r²SCAN+rVV10 run on cubic CsSnI3 (Pm-3m) finished: bulk modulus = 19 GPa